Simulation summary

monolayer HfS2 on Mo(110) by r²SCAN+rVV10 (remark: the sheet didn't stay whole) -> W<sub>ad</sub> (unrelaxed) 2.28 J/m^2, equilibrium interlayer distance d<sub>eq</sub> 2.04 Å, WF of the contact 4.62 eV, vacuum level with the sheet relative to that without it 0.268 eV
Ce3Co2Zn2 in C2/m, on the lattice of La3Co2Zn2 by GGA-PBEsol -> spin polarization ratio near the Fermi energy 23.35 %, maximum local spin moment 0.495 μ_B
monoclinic Mo<sub>5</sub>UO<sub>16</sub> by r²SCAN+U -> bulk-to-shear modulus ratio 2.00, longitudinal elastic wave velocity (v<sub>l</sub>) 6.15 km/s, transverse sound velocity 3.36 km/s, Debye-averaged speed of sound 3.75 km/s, Debye temperature 471 K, minimum phonon thermal conductivity 1.3 W/(m K)
Zn<sub>4</sub>CdSe<sub>4</sub>S in Imm2 by r²SCAN with spin–orbit coupling -> undoped thermopower at 900 K with ∇T along a -615 uV/K, undoped thermopower at 900 K with ∇T along b -712 uV/K, undoped c-axis Seebeck coefficient at 900 K -653 uV/K
TcFr<sub>2</sub>F<sub>6</sub> in P-3m1 by r²SCAN -> specific heat at constant volume at 298 K 0.298 J g⁻¹ K⁻¹
rhombohedral Ga<sub>2</sub>O<sub>3</sub> (01-12) contacted by monoclinic TaSb<sub>2</sub> (20-1) by r²SCAN+rVV10 with HSE06 band edges (remark: this method failed a lab check: a barrier's change between two metals on one substrate) -> E<sub>c</sub> − E<sub>F</sub> at the interface 1.15 eV, E<sub>F</sub> − E<sub>v</sub> at the interface 3.48 eV
Ba3SrPd4Ag2 in C2 by AM05 -> V/N 25.3 Å3/atom
La2Mn2Ge2N in C2/m by r²SCAN -> principal component of the electric field gradient at the lanthanum site 5.18 ×10²¹ V/m², (V<sub>xx</sub> − V<sub>yy</sub>)/V<sub>zz</sub> at the La site 0.99, absolute value of eQV_zz/h at the lanthanum nucleus 25.8 MHz, maximum lanthanum nuclear quadrupole resonance (NQR) frequency 4.94 MHz, principal component of the electric field gradient at the manganese site -4.29 ×10²¹ V/m², (V<sub>xx</sub> − V<sub>yy</sub>)/V<sub>zz</sub> at the Mn site 0.13
Al<sub>4</sub>Rh<sub>5</sub>Mn in P4/mmm by r²SCAN -> calculated band gap 0.00 eV
cubic CuI (110)/orthorhombic RuP<sub>2</sub> (101) interface, fit 2 by r²SCAN+rVV10 with HSE06 band edges -> valence band discontinuity ΔE<sub>v</sub> (positive if higher in the film) -0.326 eV, conduction band discontinuity ΔE<sub>c</sub> (positive if higher in the film) 1.18 eV
SbGa3N4 in Cm by r²SCAN -> V/N 15.6 Å3/atom
AgYSe<sub>2</sub> in P-3m1 by r²SCAN shifted to the HSE06 gap -> refractive index in the long-wavelength limit 2.79, high-frequency dielectric constant ε<sub>∞</sub> 7.78, real part of the complex refractive index at 589 nm 3.17, optical birefringence (λ → ∞) 0.007, birefringence at a wavelength of 589 nm 0.005, lowest photon energy with direct absorption coefficient α<sub>dir</sub> ≥ 1 μm⁻¹ 2.41 eV
TiCoAl in I4mm, -1.5% uniaxial strain along [001], other dimensions held by LDA -> calculated band gap 0.00 eV
In2Sn in I4/mmm by r²SCAN -> shear modulus 4.7 GPa, Young's modulus 13.5 GPa, Poisson ratio 0.45, ρ 7.20 g/cm^3, bulk modulus B 42.5 GPa, universal elastic anisotropy index 5.2
RbAgCo2Cl6 in C2/c by r²SCAN+U+rVV10 -> V/N 25.8 Å3/atom
CmCuZnAs<sub>2</sub> in P3m1 by r²SCAN -> ΔH<sub>f</sub> -0.75 eV per atom
Te_Ge at the NiGe(010)/Ge(001) interface, impurity sheet density 0.78×10¹⁴ cm⁻² by r²SCAN (remark: an idealized interface; this method failed its lab check) -> segregation energy from bulk Ge -1.43 eV, impurity segregation energy (interface minus bulk NiGe) -0.56 eV
CdHg4ZnS6 in Cm, (010) surface, 18.4 Å film by Stillinger-Weber (force field) -> γ<sub>surf</sub> 0.67 J/m^2
Hg<sub>2</sub>BrF<sub>2</sub> in P-1 by r²SCAN+rVV10 shifted to the HSE06 gap -> refractive index n at 12° from [010] (λ = 589 nm) 2.07, principal refractive index at 589 nm (9° from a) 2.25, RI at 589 nm (13° from the c axis) 2.33
GaSr<sub>3</sub>Ge<sub>3</sub> in C2/m by r²SCAN -> Fermi-level density of states 0.23 per eV per atom
ZnPd<sub>4</sub>Sc<sub>2</sub>Y in R-3m by HSE (remark: doubtful: it includes the strain energy of another functional's geometry) -> ΔH<sub>f</sub> -0.94 eV per atom
HoPo in I4/mmm, (001)-plane biaxial strain: +3% by HSE03 (remark: doubtful: the cells may be in different spin or electronic states, so their differences needn't come from the stated change) -> D(E) averaged from about 0.4 eV below to about 0.4 eV above E<sub>F</sub> 1.108 states/eV per atom, maximum local spin moment 3.101 μ_B
1:2 ordered perovskite Ba<sub>3</sub>MgNb<sub>2</sub>O<sub>9</sub> (01-11)/cubic PbTiO<sub>3</sub> (100) interface by r²SCAN+rVV10 with HSE06 band edges -> valence band discontinuity ΔE<sub>v</sub> (positive if higher in the film) -1.10 eV, conduction band discontinuity ΔE<sub>c</sub> (positive if higher in the film) 0.45 eV
amorphous Si3N4, Pt on Si's site, mean over sites by HSE (remark: this method failed its lab check in oxides; a learned potential made the glass) -> transition level ε(0/1-) measured from the VBM 1.20 eV, transition level ε(0/1-) measured down from the CBM 3.01 eV, transition level ε(1-/2-) measured from the VBM 1.67 eV, transition level ε(1-/2-) measured down from the CBM 2.53 eV, transition level ε(2-/3-) measured from the VBM 3.14 eV, transition level ε(2-/3-) measured down from the CBM 1.07 eV